Calculated properties

CrTa₂Te₆ [C2/m] by r2SCAN+rVV10 → cell volume (36 atoms) 978.5 Å³
Ge₂Sb₂Se₅ [P3̄m1] by r2SCAN+rVV10 → cell volume (9 atoms) 223.8 Å³
Al6As5Sb [Pm] by MACE-MPA-0+D3(BJ) (machine-learned potential) → cell volume (Z = 1) 282.5 Å³
CaPdPtIn [F-43m] by r²SCAN → cell volume (Z = 4) 302.7 Å³